{"compound": "Fe-Co-Pt-Ni compound FeCo2Pt6Ni3", "space_group": "C2/m", "method": "r²SCAN", "volume of the conventional unit cell (Z = 2) [Å³]": 321.3}
{"compound": "NaTlAs (sodium thallium arsenide)", "space_group": "C2/m", "method": "LDA", "cell volume V [Å³]": 294.6, "number of atoms in the cell": 12, "volume per atom [Å³]": 24.55}
{"compound": "LaYCu2", "space_group": "Fm-3m", "method": "r2SCAN+SOC", "unit cell volume (16 atoms) [Å³]": 361.8}
{"compound": "Ac2BiAs", "space_group": "R-3m", "method": "r2SCAN+rVV10", "volume of the unit cell (hexagonal axes) [Å³]": 438.4, "number of formula units Z": 3, "volume per atom [Å³]": 36.53}
{"compound": "perovskite-type Rh3LaB", "method": "PBEsol", "unit cell volume (Z = 1) [Å³]": 75.35}
{"compound": "GaCd2NaSe2S2", "space_group": "Fmm2", "method": "r2SCAN+D3(BJ)", "volume of the conventional unit cell (32 atoms) [Å³]": 812.2}
{"compound": "W-Ni-Pt-Cu compound WNi3Pt3Cu5", "space_group": "Cm", "method": "EAM (force field)", "remark": "doubtful: it relaxed to a cell whose proportions differ from the given one's by over 8%", "unit cell volume (Z = 2) [Å³]": 295.5}
{"compound": "α-quartz SiO2", "space_group": "P3121", "method": "PBE+D3(BJ)", "cell volume [Å³]": 113.9, "number of atoms in the cell": 9}
{"compound": "Mg4Zn3CdS8 (magnesium zinc cadmium sulfide)", "space_group": "P1", "method": "PET-OMat-S (machine-learned potential)", "unit cell volume (16 atoms) [Å³]": 357.7, "volume per atom [Å³]": 22.35}
{"compound": "Cu-Sn-Pb compound Cu5SnPb", "space_group": "P4/mmm", "method": "r²SCAN", "unit cell volume (Z = 1) [Å³]": 112.6}
{"compound": "Hg3CdS3Te", "space_group": "R3m", "method": "PET-OMat-S (machine-learned potential)", "volume of the unit cell (hexagonal axes) [Å³]": 699.6, "number of formula units Z": 3}
{"compound": "K3PSe3S", "space_group": "Cm", "method": "r²SCAN", "volume of the conventional unit cell (Z = 2) [Å³]": 498.5, "volume per atom [Å³]": 31.16}
{"compound": "BiSc5Sb3Te", "space_group": "Cm", "method": "PBEsol", "volume of the unit cell [Å³]": 494.2, "number of formula units Z": 2}
{"compound": "K2PdCl4", "space_group": "I4/mmm", "method": "PBE", "volume of the conventional unit cell (14 atoms) [Å³]": 392.9}
{"compound": "Na3Au2Br (sodium gold bromide)", "space_group": "P4/mmm", "method": "r²SCAN", "volume of the conventional unit cell (6 atoms) [Å³]": 134.5, "volume per atom [Å³]": 22.42}
{"compound": "defect chalcopyrite Ga2CdS4", "method": "B3LYP", "conventional cell volume [Å³]": 340.2, "number of atoms in the cell": 14}
{"compound": "rock-salt CdO", "method": "PBEsol", "volume of the conventional unit cell [Å³]": 102.9, "number of atoms in the cell": 8, "volume per atom [Å³]": 12.87}
{"compound": "C16 NiZr2", "space_group": "I4/mcm", "method": "PET-OMAD-S (machine-learned potential)", "unit cell volume (Z = 4) [Å³]": 212.1}
{"compound": "CeAgGe", "space_group": "P63mc", "method": "PBEsol", "volume of the conventional unit cell (Z = 2) [Å³]": 129.4}
{"compound": "Ag5In3Sb4 (silver indium antimonide)", "space_group": "Pmm2", "method": "MACE-MPA-0 (machine-learned potential)", "volume of the unit cell [Å³]": 293.4, "number of formula units Z": 1}
{"compound": "wurtzite InP", "space_group": "P63mc", "method": "PET-OMat-S+D3(BJ) (machine-learned potential)", "unit cell volume [Å³]": 102.2, "number of atoms in the cell": 4}
{"compound": "LaGaO2 (lanthanum gallium oxide)", "space_group": "Pnma", "method": "r²SCAN", "unit cell volume [Å³]": 266.2, "number of formula units Z": 4}
{"compound": "MgScAlO4 (magnesium scandium aluminum oxide)", "space_group": "R3m", "method": "vdW-DF-cx", "unit cell volume (hexagonal axes, Z = 3) [Å³]": 229.8}
{"compound": "CuNb3O8", "space_group": "P21/c", "method": "revTPSS", "unit cell volume [Å³]": 555.4, "number of atoms in the cell": 48}